With r2SCAN+rVV10, we obtain for Sr6TeSe5 (C2/m) an average vibrational frequency of the strontium atoms of 115 cm⁻¹, an average vibrational frequency of the tellurium atoms of 101 cm⁻¹ and an average vibrational frequency of the selenium atoms of 120 cm⁻¹. With r2SCAN, we obtain for YZr5N6 (C2/m) a C44 of 179 GPa, a C55 of 177 GPa, a C66 of 154 GPa, a C15 of -33.6 GPa, a C25 of 34.0 GPa and a C35 of -0.9 GPa.